Within r²SCAN, C15b MgCu4Sn is found to have a magnesium phonon band centre of 212 cm^-1, a copper phonon band centre of 156 cm^-1 and a tin phonon band centre of 107 cm^-1.